DFT results

- 1T-CrTe2 [P-3m1]: LAK unit-cell volume 87.45 Å³, number of formula units Z 1, volume per atom 29.15 Å³
- CdAg2GeSe3Te [Cm]: MACE-MPA-0+D3(BJ) (machine-learned potential) conventional cell volume (16 atoms) 438.8 Å³
- AlTl2F5 [P4/mmm]: r2SCAN conventional cell volume (Z = 2) 290.7 Å³, volume per atom 18.17 Å³
- Au4V [I4/m]: PBEsol unit-cell volume (10 atoms) 165.5 Å³